crystal  symmetry  system  method  E_vac − E_VBM [eV]
(011)-oriented monoclinic C₁₂H₈Ca₂O₆ surface  P2₁/c, monoclinic  O (out of HO) termination above H, H (out of HO) and O, from the bulk band edges  DFT-HSE06  6.05
(110)-oriented antifluorite rubidium oxide surface  Fm3̄m, cubic  Rb₂O termination above Rb₂O, from the bulk band edges  DFT-HSE06  2.82